According to r2SCAN meta-GGA, monoclinic Ti₈Nb₂Ir (space group C2/m) has a Nb-site Vzz of -4.38 ×10²¹ V/m², an EFG asymmetry (Nb) of 0.68, a magnitude of the Nb quadrupole coupling constant of 33.9 MHz and a frequency of the uppermost Nb NQR line of 5.43 MHz.